DFT results

Q: What does r2SCAN with HSE06 band edges give for the point defect Se$_\text{i}$ in ordered BeTe$_{0.6}$Se$_{0.4}$ in I$\bar{4}$m2, No. 119 (in the growth limit that most favours this defect)?
A: The formation energy with the Fermi level at midgap is 3.52 eV.